DFT results

1. hexagonal close-packed Zn: rVV10 elastic constant C66 60.7 GPa; vs expt.: C66 = 63.6 GPa (hcp, 295 K)